Computed values

MgZnO2 [R-3m, #166] by r²SCAN → net magnetic moment 0.00 μB/formula unit
Fe2CoSi [Cmcm] by PBEsol (remark: the magnetic order is undecided) → total magnetic moment per formula unit 4.45 μB
Sr8Cu4(NO4)(AsO4)7 [Pm, #6] by r²SCAN+U → magnetic moment per formula unit 0.00 μB
K2PtO2 [I4/mmm, #139] by r²SCAN+rVV10 → net magnetic moment 0.00 μB/formula unit
KNi2F6 [P4/mmm, #123] by r²SCAN+U → net magnetic moment per f.u. 3.00 μB
Na2BeSiSe4 [I-42m] by r²SCAN → magnetic moment 0.00 μB per formula unit
Bi2CuCoO6 [Cm, #8] by r²SCAN+U+rVV10 → magnetic moment 0.00 μB/formula unit
Ca6TaO8 [Fm-3m, #225] by r²SCAN (remark: the magnetic order is undecided) → total magnetic moment 0.24 μB per formula unit
BaHgTe [P4/nmm, #129] by r²SCAN+rVV10 → magnetic moment per formula unit 0.00 μB
Cs7TlSbTe4F23 [P1] by r²SCAN+rVV10 → total spin moment per formula unit 0.00 μB
terbium hexaboride (TbB6) [Pm-3m, #221] by PBEsol (remark: another spin order may be lower) → magnetic moment 5.64 μB/formula unit
Ti2MnB6 [R-3m, #166] by HSEsol (remark: another spin order may be lower) → net moment per formula unit 3.30 μB
CsLiCdS2 [I-4m2, #119] by r²SCAN+rVV10 → net moment per formula unit 0.00 μB
CrSn2 [P6222, #180] by PBE (remark: another spin order may be lower) → net magnetic moment 2.64 μB per formula unit
MoO2F [I4/m, #87] by r²SCAN+U (remark: the magnetic order is undecided) → magnetic moment 1.0 μB/formula unit
W2Br3Cl3 [Pmmn, #59] by r²SCAN+U+rVV10 → total spin moment 0.00 μB/formula unit